Computed values

At the r2SCAN meta-GGA level, Y2Ta3Si4 (P21/c) shows an Im ε_inter at ħω = 0.5 eV of 46, an Im ε_inter at ħω = 0.75 eV of 30, an Im ε_inter at ħω = 1 eV of 30, an Im ε_inter at ħω = 1.25 eV of 28, an Im ε_inter at ħω = 1.5 eV of 23 and an Im ε_inter at ħω = 2 eV of 18. According to r2SCAN meta-GGA, Ca2Zn3 (Cmcm) has an Im ε_inter at ħω = 0.5 eV of 70, an Im ε_inter at ħω = 0.75 eV of 33, an Im ε_inter at ħω = 1 eV of 27, an Im ε_inter at ħω = 1.25 eV of 25, an Im ε_inter at ħω = 1.5 eV of 18 and an Im ε_inter at ħω = 2 eV of 7.4. At the r2SCAN meta-GGA level, La2CuSiN (P21/m) shows an Im ε_inter at ħω = 3 eV of 9.4 and an Im ε_inter at ħω = 5 eV of 7.9. At the r2SCAN meta-GGA level, the strontium nickel platinum nitride Sr2NiPtN (P4/mmm, No. 123) shows an Im ε_inter at ħω = 0.5 eV of 17, an Im ε_inter at ħω = 0.75 eV of 8.9, an Im ε_inter at ħω = 1 eV of 9.9, an Im ε_inter at ħω = 1.25 eV of 11, an Im ε_inter at ħω = 1.5 eV of 11 and an Im ε_inter at ħω = 2 eV of 11. According to r2SCAN meta-GGA, the Mg-In-Sn compound MgIn8Sn2 (P4/mmm, No. 123) has an Im ε_inter at ħω = 0.5 eV of 249, an Im ε_inter at ħω = 0.75 eV of 139, an Im ε_inter at ħω = 1 eV of 82, an Im ε_inter at ħω = 1.25 eV of 56, an Im ε_inter at ħω = 1.5 eV of 40 and an Im ε_inter at ħω = 2 eV of 20. At the r2SCAN meta-GGA level, Ti6MnSe2 (P-62m) shows an Im ε_inter at ħω = 0.5 eV of 61, an Im ε_inter at ħω = 0.75 eV of 60, an Im ε_inter at ħω = 1 eV of 38, an Im ε_inter at ħω = 1.25 eV of 41, an Im ε_inter at ħω = 1.5 eV of 33 and an Im ε_inter at ħω = 2 eV of 25. At the r2SCAN meta-GGA level, the Sc-Ru-Zn compound Sc6RuZn5 (Cmmm, No. 65) shows an Im ε_inter at ħω = 0.5 eV of 55, an Im ε_inter at ħω = 0.75 eV of 21, an Im ε_inter at ħω = 1 eV of 11, an Im ε_inter at ħω = 1.25 eV of 12, an Im ε_inter at ħω = 1.5 eV of 15 and an Im ε_inter at ħω = 2 eV of 17. At the r2SCAN meta-GGA level, the Hf-Pd-In compound Hf3Pd4In2 (P-3m1, No. 164) shows an Im ε_inter at ħω = 0.5 eV of 67, an Im ε_inter at ħω = 0.75 eV of 63, an Im ε_inter at ħω = 1 eV of 42, an Im ε_inter at ħω = 1.25 eV of 40, an Im ε_inter at ħω = 1.5 eV of 21 and an Im ε_inter at ħω = 2 eV of 14. At the r2SCAN meta-GGA level, Sc2Rh12P7 (P-6) shows an Im ε_inter at ħω = 3 eV of 15 and an Im ε_inter at ħω = 5 eV of 9.4. At the r2SCAN meta-GGA level, ScHfMo4 (F-43m) shows an Im ε_inter at ħω = 3 eV of 21 and an Im ε_inter at ħω = 5 eV of 11. At the r2SCAN meta-GGA level, Ir3PdGe4 (Pm) shows an Im ε_inter at ħω = 3 eV of 16 and an Im ε_inter at ħω = 5 eV of 12. At the r2SCAN+rVV10 level, Y8CTe3S3 (R-3m) shows an Im ε_inter at ħω = 0.5 eV of 13, an Im ε_inter at ħω = 0.75 eV of 23, an Im ε_inter at ħω = 1 eV of 22, an Im ε_inter at ħω = 1.25 eV of 16, an Im ε_inter at ħω = 1.5 eV of 11 and an Im ε_inter at ħω = 2 eV of 8.3. At the r2SCAN meta-GGA level, the Ag-Au-In compound Ag3Au12In (P-6m2, No. 187) shows an Im ε_inter at ħω = 3 eV of 6.5 and an Im ε_inter at ħω = 5 eV of 4.2. According to r2SCAN meta-GGA, the Sc-Ru-In compound Sc2RuIn3 (P63/mmc, No. 194) has an Im ε_inter at ħω = 3 eV of 10 and an Im ε_inter at ħω = 5 eV of 10. According to r2SCAN meta-GGA, the scandium nickel germanide ScNi4Ge2 (P42/mnm, No. 136) has an Im ε_inter at ħω = 0.5 eV of 91, an Im ε_inter at ħω = 0.75 eV of 64, an Im ε_inter at ħω = 1 eV of 35, an Im ε_inter at ħω = 1.25 eV of 34, an Im ε_inter at ħω = 1.5 eV of 24 and an Im ε_inter at ħω = 2 eV of 18. According to r2SCAN meta-GGA, Mg5Pt4Sn (P4/mmm) has an Im ε_inter at ħω = 3 eV of 8.7 and an Im ε_inter at ħω = 5 eV of 4.7. According to r2SCAN meta-GGA, the Sc-Ni-Ga compound Sc2Ni2Ga (Immm, No. 71) has an Im ε_inter at ħω = 0.5 eV of 61, an Im ε_inter at ħω = 0.75 eV of 35, an Im ε_inter at ħω = 1 eV of 23, an Im ε_inter at ħω = 1.25 eV of 20, an Im ε_inter at ħω = 1.5 eV of 20 and an Im ε_inter at ħω = 2 eV of 18. According to r2SCAN+rVV10, Sr2CaSnO (P4/mmm) has an Im ε_inter at ħω = 3 eV of 11 and an Im ε_inter at ħω = 5 eV of 4.7. According to r2SCAN meta-GGA, the Ca-Pd-Au compound Ca4PdAu3 (I4/mmm, No. 139) has an Im ε_inter at ħω = 0.5 eV of 16, an Im ε_inter at ħω = 0.75 eV of 4.7, an Im ε_inter at ħω = 1 eV of 5.5, an Im ε_inter at ħω = 1.25 eV of 10, an Im ε_inter at ħω = 1.5 eV of 13 and an Im ε_inter at ħω = 2 eV of 7.6. According to r2SCAN meta-GGA, the Ni-Rh-In-Sn compound Ni5RhIn3Sn3 (Pmm2, No. 25) has an Im ε_inter at ħω = 0.5 eV of 35, an Im ε_inter at ħω = 0.75 eV of 25, an Im ε_inter at ħω = 1 eV of 28, an Im ε_inter at ħω = 1.25 eV of 32, an Im ε_inter at ħω = 1.5 eV of 24 and an Im ε_inter at ħω = 2 eV of 12. At the r2SCAN meta-GGA level, the Ba-Au-Sn compound BaAuSn (Imm2, No. 44) shows an Im ε_inter at ħω = 0.5 eV of 18, an Im ε_inter at ħω = 0.75 eV of 20, an Im ε_inter at ħω = 1 eV of 18, an Im ε_inter at ħω = 1.25 eV of 18, an Im ε_inter at ħω = 1.5 eV of 18 and an Im ε_inter at ħω = 2 eV of 21. According to r2SCAN meta-GGA, Ti5SiSb2 (I4/mcm, No. 140) has an Im ε_inter at ħω = 3 eV of 13 and an Im ε_inter at ħω = 5 eV of 11. At the r2SCAN meta-GGA level, Ti3P-type Nb3Si shows an Im ε_inter at ħω = 3 eV of 18 and an Im ε_inter at ħω = 5 eV of 11. At the r2SCAN meta-GGA level, the Y-Sc-Ga compound Y2ScGa9 (P4/mmm, No. 123) shows an Im ε_inter at ħω = 0.5 eV of 66, an Im ε_inter at ħω = 0.75 eV of 24, an Im ε_inter at ħω = 1 eV of 19, an Im ε_inter at ħω = 1.25 eV of 36, an Im ε_inter at ħω = 1.5 eV of 43 and an Im ε_inter at ħω = 2 eV of 35. At the r2SCAN meta-GGA level, the europium copper phosphide Eu2Cu6P5 (I4/mmm, No. 139) shows an Im ε_inter at ħω = 0.5 eV of 33, an Im ε_inter at ħω = 0.75 eV of 25, an Im ε_inter at ħω = 1 eV of 20, an Im ε_inter at ħω = 1.25 eV of 16, an Im ε_inter at ħω = 1.5 eV of 12 and an Im ε_inter at ħω = 2 eV of 12. According to r2SCAN meta-GGA, the Nb-Co-Pd compound NbCoPd (Cmcm, No. 63) has an Im ε_inter at ħω = 3 eV of 29 and an Im ε_inter at ħω = 5 eV of 10. According to r2SCAN meta-GGA, La2Cu3Ga4Ge (P-4m2) has an Im ε_inter at ħω = 0.5 eV of 64, an Im ε_inter at ħω = 0.75 eV of 42, an Im ε_inter at ħω = 1 eV of 28, an Im ε_inter at ħω = 1.25 eV of 21, an Im ε_inter at ħω = 1.5 eV of 24 and an Im ε_inter at ħω = 2 eV of 21. According to r2SCAN meta-GGA, TiFeRuIr (F-43m) has an Im ε_inter at ħω = 0.5 eV of 37, an Im ε_inter at ħω = 0.75 eV of 33, an Im ε_inter at ħω = 1 eV of 31, an Im ε_inter at ħω = 1.25 eV of 29, an Im ε_inter at ħω = 1.5 eV of 31 and an Im ε_inter at ħω = 2 eV of 29. According to r2SCAN meta-GGA, YAuAl (P-62m) has an Im ε_inter at ħω = 3 eV of 16 and an Im ε_inter at ħω = 5 eV of 7.8. At the r2SCAN meta-GGA level, HfNiSb (P-6m2) shows an Im ε_inter at ħω = 3 eV of 13 and an Im ε_inter at ħω = 5 eV of 10. At the r2SCAN meta-GGA level, the cerium protactinium oxide Ce2PaO6 (P-3m1, No. 164) shows an Im ε_inter at ħω = 0.5 eV of 2.2, an Im ε_inter at ħω = 0.75 eV of 0.71, an Im ε_inter at ħω = 1 eV of 0.75, an Im ε_inter at ħω = 1.25 eV of 0.31, an Im ε_inter at ħω = 1.5 eV of 0.05 and an Im ε_inter at ħω = 2 eV of 0.21. At the r2SCAN meta-GGA level, Nb4Ge2CN (P-3m1, No. 164) shows an Im ε_inter at ħω = 3 eV of 17 and an Im ε_inter at ħω = 5 eV of 10.